Calculated properties

Formula	Space group	Functional	Result
triclinic C$_{32}$H$_{37}$BrO$_{5}$	P1, no. 1	r²SCAN+rVV10	C 2p PDOS per atom integrated over occupied states 2.8; occupied C 2p band center relative to the valence band maximum -4.75 eV; H 1s PDOS per atom integrated over occupied states 0.7; occupied H 1s band center relative to the valence band maximum -5.14 eV; O 2p PDOS per atom integrated over occupied states 4.4; occupied O 2p band center relative to the valence band maximum -3.83 eV
orthorhombic Ga$_{5}$AgCa$_{2}$	Cmcm, no. 63	r²SCAN	Ag 4d PDOS per atom integrated over occupied states 9.8; normalized first moment of the occupied Ag 4d projected density of states about E$_{F}$ -5.36 eV; Ga 4s PDOS per atom integrated over occupied states 1.2; normalized first moment of the occupied Ga 4s projected density of states about E$_{F}$ -6.43 eV; Ga 4p PDOS per atom integrated over occupied states 2.4; normalized first moment of the occupied Ga 4p projected density of states about E$_{F}$ -3.31 eV
La3Ag2Al	P4/mmm	r²SCAN	Al 3p PDOS per atom integrated over occupied states 1.9; normalized first moment of the occupied Al 3p projected density of states about E$_{F}$ -1.48 eV
monoclinic C$_{5}$H$_{5}$BrCuN$_{3}$O$_{2}$	P2$_{1}$/c, no. 14	r²SCAN+rVV10	Cu 3d PDOS per atom integrated over occupied states 9.8; occupied Cu 3d band center relative to the valence band maximum -1.15 eV; C 2p PDOS per atom integrated over occupied states 2.4; occupied C 2p band center relative to the valence band maximum -6.57 eV; O 2p PDOS per atom integrated over occupied states 4.3; occupied O 2p band center relative to the valence band maximum -5.12 eV
monoclinic In$_{5}$Ir$_{2}$Y$_{4}$	P2/m, no. 10	r²SCAN	In 5p PDOS per atom integrated over occupied states 2.1; normalized first moment of the occupied In 5p projected density of states about E$_{F}$ -2.44 eV
half-Heusler InLiGe	-	r²SCAN	In 5s PDOS per atom integrated over occupied states 1.1; normalized first moment of the occupied In 5s projected density of states about E$_{F}$ -6.55 eV; In 5p PDOS per atom integrated over occupied states 2.0; normalized first moment of the occupied In 5p projected density of states about E$_{F}$ -4.08 eV; Ge 4s PDOS per atom integrated over occupied states 1.3; normalized first moment of the occupied Ge 4s projected density of states about E$_{F}$ -9.12 eV
orthorhombic SnMn$_{2}$	Pnma, no. 62	r²SCAN	Mn 3d PDOS per atom integrated over occupied states 5.7; normalized first moment of the occupied Mn 3d projected density of states about E$_{F}$ -2.97 eV; Sn 5s PDOS per atom integrated over occupied states 1.5; normalized first moment of the occupied Sn 5s projected density of states about E$_{F}$ -8.22 eV; Sn 5p PDOS per atom integrated over occupied states 3.3; normalized first moment of the occupied Sn 5p projected density of states about E$_{F}$ -3.61 eV
K2Y2UTe6	C2/m	r²SCAN+rVV10	K 3p PDOS per atom integrated over occupied states 6.0; occupied K 3p band center relative to the valence band maximum -13.86 eV; Y 4d PDOS per atom integrated over occupied states 1.8; U 6d PDOS per atom integrated over occupied states 2.4; U 5f PDOS per atom integrated over occupied states 2.9; occupied U 5f band center relative to the valence band maximum -0.48 eV
RbLiLa2Te4	Cmcm	r²SCAN+rVV10	Rb 4p PDOS per atom integrated over occupied states 6.0; occupied Rb 4p band center relative to the valence band maximum -10.54 eV; La 5d PDOS per atom integrated over occupied states 1.8; La 4f PDOS per atom integrated over occupied states 0.2; occupied La 4f band center relative to the valence band maximum -0.77 eV; Te 5s PDOS per atom integrated over occupied states 1.7
monoclinic PdNi$_{5}$Br$_{12}$	C2/m, no. 12	r²SCAN+U+rVV10	Ni 3d PDOS per atom integrated over occupied states 8.3; occupied Ni 3d band center relative to the valence band maximum -4.11 eV; Pd 4d PDOS per atom integrated over occupied states 8.8; occupied Pd 4d band center relative to the valence band maximum -2.54 eV; Br 4p PDOS per atom integrated over occupied states 5.5; occupied Br 4p band center relative to the valence band maximum -2.86 eV
Cs2Rb3InI6	C2/m	r²SCAN+rVV10	Cs 5p PDOS per atom integrated over occupied states 6.0; occupied Cs 5p band center relative to the valence band maximum -7.63 eV; Rb 4p PDOS per atom integrated over occupied states 6.0; occupied Rb 4p band center relative to the valence band maximum -10.22 eV; In 5s PDOS per atom integrated over occupied states 2.0; occupied In 5s band center relative to the valence band maximum -2.45 eV
orthorhombic AcYbON	Pca2$_{1}$, no. 29	r²SCAN	Ac 5f PDOS per atom integrated over occupied states 0.3; occupied Ac 5f band center relative to the valence band maximum -3.18 eV; O 2p PDOS per atom integrated over occupied states 4.8; occupied O 2p band center relative to the valence band maximum -5.19 eV; N 2p PDOS per atom integrated over occupied states 3.9; occupied N 2p band center relative to the valence band maximum -2.88 eV
Hf9W4Ni	P63/mmc	r²SCAN	Hf 5d PDOS per atom integrated over occupied states 3.0; normalized first moment of the occupied Hf 5d projected density of states about E$_{F}$ -1.66 eV; W 5d PDOS per atom integrated over occupied states 5.1; normalized first moment of the occupied W 5d projected density of states about E$_{F}$ -2.08 eV; Ni 3d PDOS per atom integrated over occupied states 8.8; normalized first moment of the occupied Ni 3d projected density of states about E$_{F}$ -2.55 eV
rhombohedral Ag$_{4}$Mg$_{2}$ScLa	R$\bar{3}$m, no. 166	r²SCAN	Ag 4d PDOS per atom integrated over occupied states 9.8; normalized first moment of the occupied Ag 4d projected density of states about E$_{F}$ -5.21 eV
monoclinic Ga$_{4}$La$_{2}$Ba$_{6}$O$_{15}$	Cc, no. 9	r²SCAN	Ba 5p PDOS per atom integrated over occupied states 5.9; occupied Ba 5p band center relative to the valence band maximum -10.78 eV; La 5d PDOS per atom integrated over occupied states 1.2; occupied La 5d band center relative to the valence band maximum -2.22 eV; La 4f PDOS per atom integrated over occupied states 0.2; occupied La 4f band center relative to the valence band maximum -1.35 eV
monoclinic AgSrF$_{4}$	C2/m, no. 12	r²SCAN	Ag 4d PDOS per atom integrated over occupied states 9.3; occupied Ag 4d band center relative to the valence band maximum -2.35 eV; F 2p PDOS per atom integrated over occupied states 5.7; occupied F 2p band center relative to the valence band maximum -2.82 eV
triclinic InMnK$_{2}$Cl$_{6}$	P$\bar{1}$, no. 2	r²SCAN+U+rVV10	K 3p PDOS per atom integrated over occupied states 6.0; occupied K 3p band center relative to the valence band maximum -13.22 eV; Mn 3d PDOS per atom integrated over occupied states 5.2; occupied Mn 3d band center relative to the valence band maximum -3.83 eV; In 5s PDOS per atom integrated over occupied states 1.4; occupied In 5s band center relative to the valence band maximum -3.58 eV
SrMnGa3	I-4m2	r²SCAN	Mn 3d PDOS per atom integrated over occupied states 5.5; normalized first moment of the occupied Mn 3d projected density of states about E$_{F}$ -3.24 eV; Ga 4s PDOS per atom integrated over occupied states 1.2; normalized first moment of the occupied Ga 4s projected density of states about E$_{F}$ -6.71 eV; Ga 4p PDOS per atom integrated over occupied states 2.6; normalized first moment of the occupied Ga 4p projected density of states about E$_{F}$ -2.77 eV
tetragonal Rh$_{4}$TiSr$_{2}$As$_{3}$	P$\bar{4}$m2, no. 115	r²SCAN	Ti 3d PDOS per atom integrated over occupied states 2.8; normalized first moment of the occupied Ti 3d projected density of states about E$_{F}$ -2.20 eV; Rh 4d PDOS per atom integrated over occupied states 8.5; normalized first moment of the occupied Rh 4d projected density of states about E$_{F}$ -2.85 eV; As 4s PDOS per atom integrated over occupied states 1.6; normalized first moment of the occupied As 4s projected density of states about E$_{F}$ -11.93 eV
Ba2Pd6CuGe	C2/m	r²SCAN	Ge 4s PDOS per atom integrated over occupied states 1.5; normalized first moment of the occupied Ge 4s projected density of states about E$_{F}$ -9.11 eV; Ge 4p PDOS per atom integrated over occupied states 2.8; normalized first moment of the occupied Ge 4p projected density of states about E$_{F}$ -3.42 eV
La2Ru2Zn3	C2/m	r²SCAN	La 5d PDOS per atom integrated over occupied states 2.5; normalized first moment of the occupied La 5d projected density of states about E$_{F}$ -2.15 eV; La 4f PDOS per atom integrated over occupied states 0.2; normalized first moment of the occupied La 4f projected density of states about E$_{F}$ -1.28 eV; Ru 4d PDOS per atom integrated over occupied states 7.7; normalized first moment of the occupied Ru 4d projected density of states about E$_{F}$ -1.70 eV
KTP-type AgTiO$_{5}$P	-	r²SCAN	Ag 4d PDOS per atom integrated over occupied states 9.9; occupied Ag 4d band center relative to the valence band maximum -1.14 eV; Ti 3d PDOS per atom integrated over occupied states 1.9; occupied Ti 3d band center relative to the valence band maximum -3.91 eV; P 3p PDOS per atom integrated over occupied states 1.0; occupied P 3p band center relative to the valence band maximum -5.89 eV
Ag2MnPuO6	P-1	r²SCAN+U	Pu 5f PDOS per atom integrated over occupied states 4.8; occupied Pu 5f band center relative to the valence band maximum -2.50 eV; O 2p PDOS per atom integrated over occupied states 4.7; occupied O 2p band center relative to the valence band maximum -3.30 eV
DyOs2Si2	No. 139	r²SCAN	Dy 5d PDOS per atom integrated over occupied states 2.1; normalized first moment of the occupied Dy 5d projected density of states about E$_{F}$ -2.93 eV; Os 5d PDOS per atom integrated over occupied states 7.3; normalized first moment of the occupied Os 5d projected density of states about E$_{F}$ -2.70 eV; Si 3p PDOS per atom integrated over occupied states 2.8; normalized first moment of the occupied Si 3p projected density of states about E$_{F}$ -4.02 eV